First-principles data

ZrSnTe (space group I4/mmm, tetragonal) was studied in r2SCAN+rVV10, where its ΔE_f equals -0.69 eV atom⁻¹. CuPbH6 (space group R-3m, rhombohedral) was studied in vdW-DF-cx (remark: doubtful: it includes the strain energy of another functional's geometry), where its ΔE_f equals 0.42 eV atom⁻¹. Within r2SCANh, Li3SbO4 (space group P2/c, monoclinic) is found to have a ΔE_f of -2.03 eV atom⁻¹. Within r2SCAN+rVV10, ZnBeTe2 (space group Cm, monoclinic) is found to have a ΔE_f of -0.47 eV atom⁻¹. Ce2FePt3Si4 (space group P-4m2) was studied in r2SCAN, where its ΔE_f equals -1.03 eV atom⁻¹. Sr4CaMg (space group P4/mmm) was studied in r2SCAN, where its ΔE_f equals 0.00 eV atom⁻¹. HfNbC (space group Fmmm, orthorhombic) was studied in PET-OMat-S (machine-learned potential), where its ΔE_f equals -0.17 eV atom⁻¹. Within rVV10, Hf3SnSe8 (space group P-3m1, trigonal) is found to have a ΔE_f of -1.00 eV atom⁻¹. Within r2SCAN+rVV10, Na3LaCe2S6 (space group C2/m) is found to have a ΔE_f of -2.10 eV atom⁻¹. Measurements on As2S3 (orpiment, P21/c) find a formation enthalpy of -91.6 kJ/mol (298.15 K). Within PET-OMat-S+D3(BJ) (machine-learned potential), As2S3 (space group Pnma, orthorhombic) is found to have a ΔE_f of -0.20 eV atom⁻¹. Ba3Cd2As2S2 (space group R-3m, rhombohedral) was studied in r2SCAN+rVV10, where its ΔE_f equals -1.53 eV atom⁻¹. CaHN (space group Pnma, orthorhombic) was studied in LDA, where its ΔE_f equals -1.11 eV atom⁻¹. AgPb2Br5 (space group C2/c, monoclinic) was studied in PBEsol, where its ΔE_f equals -0.88 eV atom⁻¹. Within r2SCAN+rVV10, ordered In0.75Ga0.25Sb (space group I-42m, tetragonal) is found to have a ΔE_f of -0.20 eV atom⁻¹. Hf2Pd (space group I4/mmm) was studied in r2SCAN, where its ΔE_f equals -0.52 eV atom⁻¹. C18H14ClNO3 (space group P2_1, monoclinic) was studied in r2SCAN+rVV10, where its ΔE_f equals -0.17 eV atom⁻¹. Ba3GaN3 (space group P2_1/c, monoclinic) was studied in HSEsol, where its ΔE_f equals -0.58 eV atom⁻¹. Within HSE06, Ca9Cu2Zn4O14 (space group C2/m, monoclinic) is found to have a ΔE_f of -2.29 eV atom⁻¹. CuGaTiO4 (space group C2/m, monoclinic) (ISPIN = 1) was studied in r2SCAN+U, where its ΔE_f equals -2.23 eV atom⁻¹. Within optB88-vdW, ordered Sn0.125Si0.375Ge0.5 (space group R3m, rhombohedral) (remark: doubtful: it includes the strain energy of another functional's geometry) is found to have a ΔE_f of 0.09 eV atom⁻¹. Na2In2GeS6 (space group Cc, monoclinic) was studied in r2SCANh, where its ΔE_f equals -0.95 eV atom⁻¹. Ag2CoSnS4 (space group I-42m) was studied in PBEsol, where its ΔE_f equals -0.22 eV atom⁻¹. HfAuSiAs (space group P4/nmm) was studied in HSE06 (remark: doubtful: it includes the strain energy of another functional's geometry), where its ΔE_f equals -0.47 eV atom⁻¹. CaLaIrGa (space group Amm2) was studied in BLYP, where its ΔE_f equals -0.74 eV atom⁻¹. Rb2CaH2F2 (space group I4/mmm, tetragonal) was studied in r2SCAN, where its ΔE_f equals -1.93 eV atom⁻¹. Within AM05, AuNiSb2 (space group P-3m1, trigonal) is found to have a ΔE_f of -0.20 eV atom⁻¹. Ca4PSe2Br (space group P2/m) was studied in r2SCAN+rVV10, where its ΔE_f equals -2.04 eV atom⁻¹. Within HSE06, Y4As2PSb (space group Cmmm) (remark: doubtful: it includes the strain energy of another functional's geometry) is found to have a ΔE_f of -1.70 eV atom⁻¹. Within r2SCAN, La2MnIr3As4 (space group P-4m2, tetragonal) is found to have a ΔE_f of -0.91 eV atom⁻¹. Within r2SCAN, Ba2Au2In (space group P4/mbm, tetragonal) is found to have a ΔE_f of -0.71 eV atom⁻¹. Within optB88-vdW, Ba3InS4Cl (space group I4/mcm, tetragonal) is found to have a ΔE_f of -1.99 eV atom⁻¹. Within PBE, omeiite (OsAs2) is found to have a ΔE_f of -0.21 eV atom⁻¹.